{"formula": "rhombohedral CdHgTe2", "sg": "R3m, rhombohedral", "xc": "r²SCAN+rVV10", "total magnetic moment [μB per formula unit]": 0.00}
{"formula": "triclinic W4Bi8Te2O29", "sg": "P1, triclinic", "xc": "r²SCAN+U", "magnetic moment [μB per formula unit]": 0.00}
{"formula": "CuZnV2O6", "sg": "P-1", "xc": "r²SCAN+U", "remark": "the magnetic order is undecided", "net magnetic moment [μB/formula unit]": 0.00}
{"formula": "FePd", "sg": "R-3m", "xc": "revPBE", "magnetic moment [μB per formula unit]": 3.19}
{"formula": "cubic HgK3Cl3", "sg": "Pm-3m, cubic", "xc": "r²SCAN+rVV10", "net moment [μB/formula unit]": 0.00}
{"formula": "trigonal W2NaRb3O8", "sg": "P-3m1, trigonal", "xc": "r²SCAN+rVV10", "magnetic moment per formula unit [μB]": 0.00}
{"formula": "orthorhombic VNbRu2O8", "sg": "Immm, orthorhombic", "xc": "DFT-PBEsol", "remark": "another spin order may be lower", "total magnetic moment per formula unit [μB]": 1.05}
{"formula": "tetragonal CoCdSe2", "sg": "P-4m2, tetragonal", "xc": "DFT-HSE06", "remark": "not the ground state", "total spin moment per formula unit [μB]": 3.0}
{"formula": "rhombohedral TaBiBa2O6", "xc": "HSEsol", "M_tot per f.u. [μ_B]": 0.00}
{"formula": "Sc2CuBe3", "sg": "R-3m", "xc": "DFT-r2SCAN", "magnetic moment per formula unit [μB]": 0.00}
{"formula": "tetragonal In2CuNaS4", "sg": "I-42m, tetragonal", "xc": "r²SCAN+rVV10", "total magnetic moment [μB per formula unit]": 0.00}
{"formula": "trigonal Al3PtNi2", "sg": "P-3m1, trigonal", "xc": "DFT-r2SCAN", "total magnetic moment [μB per formula unit]": 0.00}
{"formula": "hexagonal Pd6YSi4", "sg": "P-6m2, hexagonal", "xc": "DFT-r2SCAN", "magnetic moment [μB/formula unit]": 0.00}
{"formula": "orthorhombic Li2CsCl3", "sg": "Immm, orthorhombic", "xc": "DFT-r2SCAN", "total spin moment [μB/formula unit]": 0.00}
{"formula": "Ba5CAs2", "sg": "P1", "xc": "DFT-r2SCAN", "total magnetic moment [μB per formula unit]": 0.00}
{"formula": "tetragonal Sn2Ti6H", "sg": "I4/mmm, tetragonal", "xc": "DFT-r2SCAN", "net moment per formula unit [μB]": 0.00}
{"formula": "Pt7Co", "sg": "Fm-3m", "xc": "DFT (LDA)", "remark": "doubtful", "magnetic moment per formula unit [μB]": 3.6}
{"formula": "LiV72Ge23N24", "sg": "Fmm2", "xc": "DFT-r2SCAN", "remark": "the magnetic order is undecided", "magnetic moment per formula unit [μB]": 0.71}
{"formula": "AlB2-type CaSi2", "xc": "DFT-r2SCAN", "total spin moment per formula unit [μB]": 0.00}
{"formula": "tetragonal AlVLa2O6", "sg": "P4/mmm, tetragonal", "xc": "DFT-r2SCAN", "remark": "another spin order may be lower", "total spin moment [μB/formula unit]": 2.0}
{"formula": "Hf2MoMnAl2", "sg": "Amm2", "xc": "DFT-PBE", "remark": "another spin order may be lower", "net magnetic moment [μB per formula unit]": 1.20}
{"formula": "tetragonal CsHS", "sg": "P4/nmm, tetragonal", "xc": "DFT-r2SCAN", "total spin moment per formula unit [μB]": 0.00}
{"formula": "orthorhombic MnTl2LiBr5", "sg": "Cmc2_1, orthorhombic", "xc": "r²SCAN+U+rVV10", "net magnetic moment [μB per formula unit]": 0.00}
{"formula": "orthorhombic Cu2Co5", "sg": "Immm, orthorhombic", "xc": "DFT-PBEsol", "remark": "another spin order may be lower", "M_tot per f.u. [μ_B]": 7.97}